[r2SCAN shifted to the HSE06 gap] CaPdAs (space group #62): refractive index along the a axis at 589 nm = 4.59, refractive index n_b at 589 nm = 3.71, refractive index along the c axis at 589 nm = 4.15
[PBEsol+DMFT at 600 K with a fixed double counting] Ti3ZnN (space group #221), double counting: fixed, bands: pbesol, kelvin: 600: spectral weight on magnetic ions normalised to the total at the poorer edge of the DMFT energy gap, assigned 0 if there is no gap or a broad band sets it = 0.00 %